First-principles data

| compound | space group | system | method | remark | result | experiment |
|---|---|---|---|---|---|---|
| MgHg3Se4 | I-42m | - | r2SCAN+rVV10 | without LO-TO splitting | highest phonon wavenumber at q = 0 (without LO–TO splitting) 283 cm-1 | - |
| tetragonal PdIrHf4 | No. 124 | - | DFT (r2SCAN) | - | ω_p 2.14 eV; v_F,rms 1.86 ×10⁵ m/s; ρ·λ 21.9 ×10⁻¹⁶ Ω m²; min. plasma freq. 1.99 eV; maximum plasma frequency 2.42 eV; product of bulk resistivity and mean free path (ρ_0λ) along the optimal axis 19.3 ×10⁻¹⁶ Ω m² | - |
| PdSn4 on 3C-SiC(001) | - | - | DFT (r2SCAN) | - | specific interface energy γ_i 1.31 J m-2 | - |
| ordered chalcopyrite SnZnP2 | - | - | DFT (r2SCAN) | - | temperature derivative of the energy gap at 300 K -0.37 meV/K; band gap ZPR -74 meV; ΔE_g at 300 K relative to the static-lattice gap -147 meV; change in band gap from 0 to 300 K -73 meV; Tr(ε_∞)/3 10.50 | electronic permittivity 8.08 (chalcopyrite, 300 K) |
| tetragonal GaRhNiTi | No. 119 | - | DFT (r2SCAN) | - | size of the Ga NMR quadrupolar coupling C_Q 5.59 MHz; highest-frequency Ga NQR line 2.80 MHz | - |
| CaCrP2O7 | P-1 | - | r2SCAN+U | - | total magnetic moment per atom 0.00 Bohr magnetons per atom | - |
| Pu2AlSi2 | P4/mbm | - | DFT (r2SCAN) | - | average volume per atom 20.4 Å³ per atom | - |
| rhombohedral Sb2TeS2 | No. 166 | - | r2SCAN+SOC | The undoped crystal's own electrons and holes change the coefficient by 10 μV/K or more up to 10¹⁸ per cm³ at 600 K and up to 10¹⁹ at 900 K, and the second set's often at heavier doping and lower temperature too. Those values, of which some even have their sign reversed, hang on the gap, and on giving electrons and holes the same relaxation time. r2SCAN usually makes a gap too narrow. HSE06 gives these bands a gap of 1.08 eV | S_undoped(600 K) with DOS scattering -576 uV/K; S_undoped(900 K) with DOS scattering -381 uV/K | - |
| NiCo2HfO6 | R3 | +2.4% biaxial strain in the (0001) plane | DFT (PBEsol) | - | average volume per atom 9.6 Å³ per atom | - |
| tetragonal InZnNi6 | No. 123 | - | DFT (r2SCAN) | metallic, and in good metals electrons carry most of the heat | ratio of bulk to shear moduli (K/G) 2.46; longitudinal sound velocity v_L 5.49 km/s; v_t 2.82 km/s; average sound velocity 3.16 km/s; Debye temp. 412 K; minimal lattice thermal conductivity (k_min) 1.2 W m-1 K-1 | - |
| Ba(O2)3 | Pbca | - | DFT (r2SCAN) | - | density of states at the Fermi level 0.099 per eV per atom | - |
| K3NaO2 | P-4m2 | - | DFT (PBEsol) | - | lowest optical-branch frequency at the BZ center (negative for an imaginary mode) 40.81 cm-1; ⟨ε_∞⟩ 3.260; orientationally averaged refractive index in the long-wavelength limit 1.806 | - |
| Mg2CdS3 | Fdd2 | - | DFT (r2SCAN) | signs depend on the cell's orientation | electrooptic constant r13 -1.23 pm/V; electrooptic constant r23 1.18 pm/V; electrooptic constant r42 1.12 pm/V; electrooptic constant r51 -1.10 pm/V; electrooptic constant r33 -0.01 pm/V | - |
| tetragonal IrRh9Co2 | No. 123 | 193Ir Mössbauer parameters | DFT (r2SCAN) | - | Ir IS vs. Ir metal 0.67 mm/s | - |
| monoclinic InSe | - | positive charge carriers (holes) | r2SCAN+SOC | - | S (300 K, doping 1e+18 cm⁻³) 442 uV/K; S (300 K, doping 1e+19 cm⁻³) 250 uV/K; S (300 K, doping 1e+20 cm⁻³) 96 uV/K; S (300 K, doping 1e+21 cm⁻³) 41 uV/K | - |
| Ag3NbS4 | P-43m | - | r2SCAN+SOC | - | S_undoped(900 K) with DOS scattering 764 uV/K | - |
| Rh3PdZn4 | I4/mmm | - | DFT (r2SCAN) | - | free-carrier plasma energy without interband screening 5.27 eV; smallest principal Drude plasma energy ħω_p 4.89 eV; lowest plasmon excitation energy 19.11 eV; plasmonic quality factor −ε_1/ε_2 at 633 nm 0.12; percentage of solar radiation absorbed by an opaque slab 38 %; daylight transmittance of a 10 nm film 27 % | - |
| orthorhombic HfMnBa2Se5 | No. 36 | - | r2SCAN+rVV10 | - | m*_DOS (electrons) 0.79 mₑ; 300 K effective density of conduction-band states N_C 1.8e+19 cm⁻³; energy difference from the first conduction band to the next with the same spin 0.22 eV; m_h* 3.9 mₑ; density-of-states mass m_d* for holes 4.6 mₑ; effective DOS N_v (T = 300 K) 2.5e+20 cm⁻³ | - |
| orthorhombic Ga2Mg5 | No. 72 | neutral magnesium vacancy, lattice site 4a (0 0 0.25), μ_Mg at the Mg-rich limit | DFT (r2SCAN) | - | formation energy without structural relaxation 0.91 eV | - |
| SnGeTe2 | Pnma | - | r2SCAN+rVV10 | - | energy above the hull (EAH) 109 meV per atom; E_coh 3.20 eV atom⁻¹; ρ 5.51 g/cm^3; formation energy per atom including spin-orbit coupling -0.059 eV atom⁻¹ | - |
| orthorhombic Ga4CO4 | No. 36 | temperature: 300 K | DFT (r2SCAN) | - | percentage ratio of third-order to harmonic forces under classical thermal sampling 16; percentage contribution of four-phonon processes to the scattering of heat-carrying phonons 6; percentage contribution of tunneling to thermal conductivity 1 | - |
| orthorhombic InZn4Ag3 | No. 51 | - | DFT (r2SCAN) | - | ω_p 7.53 eV; v_F,rms 12.5 ×10⁵ m/s; ρ·λ 11.3 ×10⁻¹⁶ Ω m²; min. plasma freq. 7.25 eV; maximum plasma frequency 7.96 eV; product of bulk resistivity and mean free path (ρ_0λ) along the optimal axis 10.7 ×10⁻¹⁶ Ω m² | - |
| monoclinic GaP3O9 | No. 14 | - | DFT (r2SCAN) | - | enthalpy of formation -2.29 eV atom⁻¹ | - |
| trigonal Pt6SrB4 | No. 164 | - | DFT (r2SCAN) | - | 400–700 nm absorption cross section per volume of a sphere in water in the small-particle limit 19 μm²/μm³; 700–1350 nm absorption cross section per volume of a sphere in water in the small-particle limit 8.9 μm²/μm³ | - |